Simulation summary

With DFT (PBEsol), we obtain for Fe₃Co₃PdNi₅ (Pmm2) a computed band gap of 0.00 eV.